DFT results

crystal	symmetry	case	theory	remark	mean lengths of the given structures bonds (Ge–Te) [Å]	mean lengths of the given structures bonds (Sn–Te) [Å]
Ge0.489Sn0.511Te	Fm-3m	random alloy	r²SCAN+rVV10	The cell didn't keep the structure that is given, since the atoms of one kind of site moved 0.14 Å together, so its values are those of a distorted form	3.07	3.15